Computed values

Calculations on amorphous Hf58Ti33Si9 oxide with r2SCAN with HSE06's shift (remark: a learned potential made the glass) yield a computed optical band gap (Tauc) of 4.325 eV and an index of refraction at 633 nm of 2.143.
With r2SCAN with HSE06's shift, we obtain for amorphous Y₂O₃-ZrO₂-Ta₂O₅ (32.4 mol% Y₂O₃ and 14.7 mol% Ta₂O₅, balance ZrO₂) (remark: a learned potential made the glass) a computed optical band gap (Tauc) of 5.003 eV and an index of refraction at 633 nm of 2.122.
Calculations on amorphous Si₀.₅₃Al₀.₄₇O₁.₃₃N₀.₂₉ with r2SCAN with HSE06's shift (remark: a learned potential made the glass) yield a computed optical band gap (Tauc) of 5.820 eV and an index of refraction at 633 nm of 1.675.
With r2SCAN with HSE06's shift, we obtain for amorphous Ta₂O₅-La₂O₃-HfO₂ (30.4 mol% La₂O₃ and 26.1 mol% HfO₂, balance Ta₂O₅) (remark: a learned potential made the glass) a computed optical band gap (Tauc) of 4.975 eV and an index of refraction at 633 nm of 2.074.
With r2SCAN with HSE06's shift, we obtain for amorphous ZnO-In₂O₃-SnO₂-WO₃ (27.9 mol% SnO₂, 16.3 mol% In₂O₃ and 8.1 mol% WO₃, balance ZnO) (remark: a learned potential made the glass) a computed optical band gap (Tauc) of 2.587 eV and an index of refraction at 633 nm of 2.080.
With r2SCAN with HSE06's shift, we obtain for amorphous Hf₀.₅₉Si₀.₂₆Sc₀.₁₅O₀.₉N₀.₆₈ (remark: a learned potential made the glass) a computed optical band gap (Tauc) of 3.864 eV and an index of refraction at 633 nm of 2.234.
Calculations on amorphous SiO₂-CaO (26 mol% CaO, balance SiO₂) with r2SCAN with HSE06's shift (remark: a learned potential made the glass) yield a computed optical band gap (Tauc) of 6.554 eV and an index of refraction at 633 nm of 1.552.
With r2SCAN with HSE06's shift, we obtain for amorphous In46Sn27Ga14Zn13 oxide (remark: a learned potential made the glass) a computed optical band gap (Tauc) of 2.187 eV and an index of refraction at 633 nm of 2.080.